compound; symmetry; system; functional; median mean free path Λ of thermal energy carriers [nm]; median vg (heat carriers) [km/s]; median relaxation time of heat-carrying phonons [ps]
PtP2O6; Pmna, #53; at 300 K; r2SCAN meta-GGA; 78; 2.6; 31
Ga2Te2S; Cc, #9; at 600 K; r²SCAN+rVV10; 27; 1.7; 14
Mg3ZnO4; Pmmm; at 300 K; r2SCAN meta-GGA; 110; 5.1; 15
antiperovskite Sr3SnO; -; at 300 K; r²SCAN+rVV10; 11; 2.1; 6.3
alpha-AgF2; Pbca; at 300 K; r2SCAN meta-GGA; 7.0; 1.9; 3.6
GdBO3; C2/c, #15; at 600 K; r2SCAN meta-GGA; 41; 3.5; 9.7
La3MgAlS7; P63, #173; at 300 K; r2SCAN meta-GGA; 50; 2.5; 15
monazite-type CaSO4; -; at 300 K; r2SCAN meta-GGA; 5.8; 2.9; 1.9